Cd2GeO4 (cadmium orthogermanate) (C2/m) by DFT-HSE06 → unit cell volume 165.1 Å³, number of atoms in the cell 14
ZrMnNi4 (F-43m) by DFT-r2SCAN → unit-cell volume 307.0 Å³, number of formula units Z 4
FePt3Ni2 (P2/m) by EAM (force field) → unit cell volume 152.1 Å³, number of formula units Z 2
MgC2 (P42/mnm) by PET-OMAD-S (machine-learned potential) → cell volume V 75.89 Å³, number of formula units Z 2, volume per atom 12.65 Å³